DFT results

Q: What does r2SCAN meta-GGA give for TaNF (C2)?
A: The theoretical density is 8.81 g/cm^3, the energy relative to the most stable decomposition products is 115 meV/atom, the E_coh is 6.61 eV atom⁻¹ and the total DOS at the Fermi energy is 0.11 per eV per atom.